DFT results

| Crystal | Symmetry | System | Method | Remark | Result |
|---|---|---|---|---|---|
| tetragonal Al₂CeLaO₆ | I-42m | - | r²SCAN | the magnetic order is undecided | magnetization M 0.10 μB per atom |
| AgCuHgSiS4 | Pc | (010) surface | r2SCAN+rVV10 | - | specific surface energy 0.36 J/m^2 |
| MgPd8Te2 | C2/m | - | r²SCAN | - | Pd 4d partial density of states at the Fermi level per eV per Pd atom 0.31; Te 5s partial density of states at the Fermi level per eV per Te atom 0.047; Te 5p partial density of states at the Fermi level per eV per Te atom 0.47 |
| tetragonal RhCdAgF₆ | P4₂nm | - | r²SCAN | - | silver 4d occupation number per atom 9.9; normalized first moment of the occupied Ag 4d projected density of states about the VBM -1.00 eV; cadmium 4d occupation number per atom 9.9; normalized first moment of the occupied Cd 4d projected density of states about the VBM -7.49 eV; rhodium 4d occupation number per atom 7.1; normalized first moment of the occupied Rh 4d projected density of states about the VBM -1.99 eV |
| hexagonal Cu₅Mg | P-62m | - | GGA-PBEsol | - | ab-plane ρ × λ 8.796 10⁻¹⁶ Ω m²; product of resistivity and electron mean free path along the c direction 6.524 10⁻¹⁶ Ω m²; ν (Hill average) 0.327; polycrystalline P-wave velocity 4.822 km s⁻¹; transverse elastic wave velocity in the polycrystal 2.445 km s⁻¹; θ_D^el 353.1 K |
| monoclinic Y₂CaTe₂Se₂ (1 1 1) | P2/m | terminated by Se over CaY₂Te₂, from the bulk band edges | HSE | - | conduction band minimum below the vacuum level 3.67 eV |
| trigonal ZnSb₂O₆ | P-31m | - | PET-OMat-S (machine-learned potential) | - | bulk modulus K 119 GPa |
| tetragonal Zn₂AgZr₃ | P4/mmm | -0.8% biaxial strain in the (001) plane | PET-MAD-S 1.6 (machine-learned potential) | - | V/N 18.9 Å^3/atom |